When Mo3TiC2Sn2 in P3m1 is calculated with HSE06, the calculated band gap is 0.0 eV.
When FePtNi14 in Amm2 is calculated with HSE06, the calculated band gap is 0.0 eV.
When TaNb8(100) in I4/mmm (4.9 Å thick film) is calculated with HSE06, the calculated band gap is 0.0 eV.
We ran HSE06 on C12H16Cl2CuN4O2 in P-1 and found that its calculated band gap is 3.4 eV.
We ran HSE06 on MnGa2I4Br4 in C2/m and found that its calculated band gap is 3.4 eV.
We ran MS2 on MgPbZnSe3 in P3m1 and found that its calculated band gap is 0.3 eV.
When ThPuCl6 in R-3 is calculated with HSE06, the calculated band gap is 1.3 eV.